{"compound": "triclinic Cu5Sc3In2O10", "space_group": "P-1, no. 2", "method": "DFT-r2SCAN", "unit cell volume [Å³]": 262.8, "number of atoms in the cell": 20}